| crystal | space group | method | cell volume [Å³] | number of formula units Z | volume per atom [Å³] |
|---|---|---|---|---|---|
| orthorhombic GeNiS | No. 61 | r2SCAN+rVV10 | 354.7 | 8 | 14.78 |